First-principles data

TaCrRh6 (space group P4/mmm) / r²SCAN / shear modulus G: 150 GPa / elastic modulus: 378 GPa / Poisson coefficient: 0.26 / crystal density: 12.6 g/cm^3 / B: 258 GPa / universal anisotropy: 0.39
Ge2LaPtRh (space group P4/nmm) / r²SCAN / shear modulus G: 57.8 GPa / elastic modulus: 152 GPa / Poisson coefficient: 0.32 / crystal density: 10.2 g/cm^3 / B: 140 GPa / universal anisotropy: 0.22
CdSnN2 (cadmium tin nitride) (space group Pmc2_1) / r²SCAN / shear modulus G: 50 GPa / elastic modulus: 132 GPa
CuPt-ordered Ga0.5Al0.5As (space group R3m) / r²SCAN / shear modulus G: 46.2 GPa / elastic modulus: 115 GPa / Poisson coefficient: 0.24 / crystal density: 4.48 g/cm^3 / B: 74.2 GPa / universal anisotropy: 0.47
BGaPt6Sr2 (space group R-3m) / r²SCAN / shear modulus G: 46.1 GPa / elastic modulus: 124 GPa / Poisson coefficient: 0.35 / crystal density: 12.8 g/cm^3 / B: 136 GPa / universal anisotropy: 0.63
B2Co5Ta3 (space group P4/mbm) / r²SCAN / shear modulus G: 140 GPa / elastic modulus: 355 GPa
F6NiSr2 (space group P-3) / r²SCAN+U+rVV10 / shear modulus G: 42 GPa / elastic modulus: 110 GPa
Y6AsP3Se2 (space group C2/m) / r²SCAN / shear modulus G: 59.5 GPa / elastic modulus: 145 GPa / Poisson coefficient: 0.22 / crystal density: 5.05 g/cm^3 / B: 87.0 GPa / universal anisotropy: 0.55
C5Ca4CuNi2 (space group C2/m) / r²SCAN / shear modulus G: 34.4 GPa / elastic modulus: 90.5 GPa / Poisson coefficient: 0.32 / crystal density: 3.52 g/cm^3 / B: 80.6 GPa / universal anisotropy: 2.7
Ir5V3 (space group Cmmm) / r²SCAN / shear modulus G: 177 GPa / elastic modulus: 447 GPa / Poisson coefficient: 0.26 / crystal density: 16.7 g/cm^3 / B: 311 GPa / universal anisotropy: 0.53
Cu3ScSe3 (space group R-3) / r²SCAN / shear modulus G: 33.1 GPa / elastic modulus: 86.0 GPa / Poisson coefficient: 0.30 / crystal density: 6.07 g/cm^3 / B: 70.7 GPa / universal anisotropy: 0.26 [expt.: Cu3ScSe3 (trigonal, P-3): density = 6.5 g/cm³ (X-ray)]
Cu2Rb2Te4Zr (space group C222) / r²SCAN+rVV10 / shear modulus G: 16 GPa / elastic modulus: 41 GPa
BaSr6Ir (space group C2/c) / r²SCAN / shear modulus G: 7.1 GPa / elastic modulus: 17.8 GPa / Poisson coefficient: 0.25 / crystal density: 3.45 g/cm^3 / B: 11.8 GPa / universal anisotropy: 0.50
L12 Ga3Lu / r²SCAN / shear modulus G: 40.4 GPa / elastic modulus: 103 GPa / Poisson coefficient: 0.28 / crystal density: 8.84 g/cm^3 / B: 77.3 GPa / universal anisotropy: 0.01
La3Sn2Zn2 (space group Immm) / r²SCAN / shear modulus G: 34.8 GPa / elastic modulus: 87.0 GPa / Poisson coefficient: 0.25 / crystal density: 6.50 g/cm^3 / B: 57.6 GPa / universal anisotropy: 0.29
ordered Hg0.5Zn0.5Se (space group Cm) / r²SCAN+rVV10 / shear modulus G: 19.7 GPa / elastic modulus: 53.1 GPa / Poisson coefficient: 0.35 / crystal density: 6.92 g/cm^3 / B: 59.8 GPa / universal anisotropy: 1.0
Mo3O36OsSc17 (space group P1) / r²SCAN / shear modulus G: 78 GPa / elastic modulus: 204 GPa
NbCoNiRu (space group Pmmm) / r²SCAN / shear modulus G: 112 GPa / elastic modulus: 287 GPa / Poisson coefficient: 0.29 / crystal density: 9.94 g/cm^3 / B: 224 GPa / universal anisotropy: 0.83
C2OsU2 (space group I4/mmm) / r²SCAN / shear modulus G: 60.2 GPa / elastic modulus: 163 GPa / Poisson coefficient: 0.36 / crystal density: 15.2 g/cm^3 / B: 189 GPa / universal anisotropy: 1.7
Sc2(SeO3)3 (space group P63/m) / r²SCAN / shear modulus G: 12.6 GPa / elastic modulus: 31.4 GPa / Poisson coefficient: 0.24 / crystal density: 3.51 g/cm^3 / B: 18.4 GPa / universal anisotropy: 2.3
BaMgSr6 (space group Amm2) / r²SCAN / shear modulus G: 5.3 GPa / elastic modulus: 13.9 GPa / Poisson coefficient: 0.31 / crystal density: 2.72 g/cm^3 / B: 12.0 GPa / universal anisotropy: 11
ordered In0.5Ga0.5As0.5P0.5 (space group R3m) / r²SCAN+rVV10 / shear modulus G: 39 GPa / elastic modulus: 100 GPa
Zr3Ru2OsB3 (space group Pmma) / r²SCAN / shear modulus G: 149 GPa / elastic modulus: 370 GPa
Mg2PtSi (space group P6_3/mmc) / r²SCAN / shear modulus G: 69 GPa / elastic modulus: 170 GPa